Na2Mn2S3 (C2/c) was studied in r²SCAN, where its mean Bader basin volume (Na) equals 9.6 Å³, its mean Bader basin volume (Mn) equals 13.9 Å³ and its mean Bader basin volume (S) equals 33.6 Å³.
Within r²SCAN+rVV10, C13H11NOS (P2_1) is found to have an electrons per atom (filled shells, N 2p) of 3.6, a band centre from the valence band top (filled shells, N 2p) of -5.98 eV, an electrons per atom (filled shells, S 3p) of 3.7 and a band centre from the valence band top (filled shells, S 3p) of -3.18 eV.
Within r²SCAN+U, vanadyl molybdate (Cm) (at 300 K) is found to have a frequency below which heat is carried (50%) of 74 cm-1 and a frequency below which heat is carried (90%) of 263 cm-1.
Ca2LaAgF8 (I4/mmm) (at 300 K) was studied in r²SCAN, where its lattice thermal conductivity (a) equals 2.9 W/(m K), its lattice thermal conductivity (b) equals 2.9 W/(m K) and its lattice thermal conductivity (c) equals 2.7 W/(m K).